DFT results

Q: What does LAK give for C40 WAl2?
A: The unit cell volume is 138.9 Å³ and the number of formula units Z is 3.

Task: estimate the r²SCAN result for monoclinic CaPb2WO6 [Pc, #7].
Answer: unit cell volume (Z = 2) 295.0 Å³

Task: estimate the r²SCAN result for Mg3Sc2Si3O12 [Ia-3d].
Answer: unit cell volume 1664 Å³ and number of atoms in the cell 160

Task: estimate the r²SCAN result for tetragonal Mg2PtAu [P4/mmm, #123].
Answer: unit cell volume 65.76 Å³, number of formula units Z 1 and volume per atom 16.44 Å³

Q: What does r²SCAN give for CaCd3O4 [Pm-3m]?
A: The unit cell volume (Z = 1) is 105.4 Å³.

Q: What does SCAN give for PbSn2 [Fm-3m]?
A: The unit cell volume is 403.1 Å³ and the number of atoms in the cell is 12.

Task: estimate the r²SCAN result for tetragonal V5Se4 [I4/m, #87].
Answer: unit cell volume 286.7 Å³, number of atoms in the cell 18 and volume per atom 15.93 Å³

Q: What does r²SCAN give for CeSF [P4/nmm]?
A: The unit cell volume (Z = 2) is 110.4 Å³ and the volume per atom is 18.39 Å³.

Q: What does r²SCAN+SOC give for NaLaIn2Cl6 [R3]?
A: The unit cell volume (hexagonal axes) is 952.7 Å³, the number of atoms in the cell is 30 and the volume per atom is 31.76 Å³.

Task: estimate the r²SCAN result for cubic ScZrFeIr [F-43m, #216].
Answer: unit cell volume (16 atoms) 265.6 Å³

Q: What does r²SCAN give for C15 LaOs2?
A: The unit cell volume is 460.8 Å³, the number of atoms in the cell is 24 and the volume per atom is 19.20 Å³.

Q: What does r²SCAN+U+rVV10 give for NiCo2SnO6 [Pc]?
A: The unit cell volume (Z = 2) is 188.0 Å³.

Q: What does r²SCAN give for Mn2Cu2N [P4/mmm]?
A: The unit cell volume (Z = 1) is 59.70 Å³.

Task: estimate the r²SCAN result for trigonal RaBi2O6 [P-31m, #162].
Answer: unit cell volume 164.0 Å³ and number of formula units Z 1

Q: What does r²SCAN+rVV10 give for triclinic KCu2OsBr8 [P-1, #2]?
A: The unit cell volume is 349.0 Å³ and the number of atoms in the cell is 12.

Q: What does PBE give for orthorhombic Mo2CoNi [Pmmm, #47]?
A: The unit cell volume is 52.22 Å³ and the number of formula units Z is 1.

Task: estimate the PET-MAD-S 1.6 (machine-learned potential) result for orthorhombic zinc germanium dinitride [Ima2, #46].
Answer: unit cell volume (Z = 4) 214.1 Å³ and volume per atom 13.38 Å³

Q: What does r²SCAN give for C49 HfSi2 [Cmcm]?
A: The unit cell volume is 194.3 Å³ and the number of atoms in the cell is 12.

Q: What does r²SCAN give for Zn5I2O12 [R-3]?
A: The unit cell volume (hexagonal axes) is 609.3 Å³ and the number of formula units Z is 3.

Task: estimate the PBEsol result for orthorhombic In3PAsSb [Imm2, #44].
Answer: unit cell volume (12 atoms) 351.3 Å³

Task: estimate the r²SCAN+U result for Ruddlesden–Popper La4Co3O10 [P21/c].
Answer: unit cell volume 421.3 Å³, number of formula units Z 2 and volume per atom 12.39 Å³

Task: estimate the PBEsol result for hcp metallic silver.
Answer: unit cell volume (2 atoms) 33.28 Å³ and volume per atom 16.64 Å³

Task: estimate the LDA result for monoclinic Mg2ZnSnO4 [C2/m, #12] (remark: doubtful: it relaxed to a cell whose proportions differ from the given one's by over 8%).
Answer: unit cell volume 175.2 Å³ and number of atoms in the cell 16

Q: What does LDA give for trigonal CdHgSe2 [P3m1, #156]?
A: The unit cell volume is 436.6 Å³, the number of formula units Z is 4 and the volume per atom is 27.29 Å³.